Simulation summary

When a random solid solution of SrW₀.₃₅Mo₀.₆₅O₄ in I4₁/a is calculated with HSE06, the separation between the VBM and the conduction-band edge close to wave vector (0.36, 0.54, 0) is 5.57 eV.
When a random solid solution of GaPAs (75% As) in P6₃mc is calculated with HSE06, the separation between the VBM and the conduction-band edge close to wave vector (0.45, 0, 0.33) is 1.84 eV.